When CsInMo2O8 (space group R-3) is calculated with HSE06, the theoretical band gap is 5.5 eV.

We ran LDA (VWN) on In2 Mn1 Rh1 (space group Fm-3m) (at 3 GPa) and found that its theoretical band gap is 0.0 eV.

When Ta2O5 (phase not stated) is measured, the band gap is 4.2 eV (300 K). We ran HSE06@PBE on tantalum pentoxide (Ta2O5) (space group Pmmn) and found that its theoretical band gap is 4.0 eV.

When O6 Sr1 Th2 (space group P63/mmc) is calculated with r2SCAN, the theoretical band gap is 3.8 eV.

Experimentally, ZnO (zinc blende, F-43m) at ambient pressure has a band gap of 3.27 eV. We ran PBEsol on ZnO (space group F-43m) (at 9 GPa) and found that its theoretical band gap is 0.7 eV.

We ran PBE on Pt3 Si5 Ti2 Zr2 (space group C2) (on the lattice of Zr2Ti2Ge3Si5) and found that its theoretical band gap is 0.0 eV.

Measurements on Ni1 S6 Ta3 (P6322) find a band gap of 0 eV (metallic, no gap). We ran r2SCANh on Ni1 S6 Ta3 (space group Cm) and found that its theoretical band gap is 0.0 eV.

When KAsTe2 (space group R-3m) is calculated with HSE06, the theoretical band gap is 1.3 eV.

When Ca4 Cl5 N1 (space group C2/m) is calculated with HSE06, the theoretical band gap is 3.9 eV.

When RbAuTe (space group P213) is calculated with HSE06, the theoretical band gap is 1.2 eV.

When As1 Ga3 P2 (space group I-4m2) is calculated with PBE0@PBE, the theoretical band gap is 2.7 eV.

We ran PBE on Al1 B1 Ga1 P3 (space group P3m1) and found that its theoretical band gap is 1.0 eV.